| Compound | Symmetry | Method | Result |
|---|---|---|---|
| Ce2BiSbSe2 | P-4m2 | r2SCAN+rVV10 | total spin moment 0.00 μB/formula unit |
| Pd2Pt5Bi | I4/mmm, No. 139 | r2SCAN+rVV10 | magnetic moment per formula unit 0.00 μB |
| LuFeC2 | Amm2 | GGA-PBE | M_tot per f.u. 1.06 Bohr magnetons |
| Mg3VO4 | Pm-3m, No. 221 | revPBE | net magnetic moment 0.00 μB per formula unit |